Crystal	Symmetry	Case	Method	Computed E_g [eV]	observed
PbZn4Sn3O12	P1	-	DFT-HSE06	2.45	-
orthorhombic CaGeF6	No. 33	-	DFT-r2SCAN	7.30	-
cubic Pb2CdWO6	-	-	DFT-HSE06	3.60	-
cubic LiMgPdSn	No. 216	-	optB88-vdW	0.00	-
cubic ScHfTc2	No. 225	-	DFT-r2SCAN	0.00	-
ThCr2Si2-type BaCu2S2	-	-	DFT-HSE06	1.45	BaCu2S2 (α, Pnma): band gap = 2.3 eV
tetragonal Pb2ZrTiO6	No. 107	biaxially strained by +2% in the (100) plane	mBJ	2.91	-
monoclinic SrSiS3	No. 14	-	r2SCAN+rVV10	3.45	-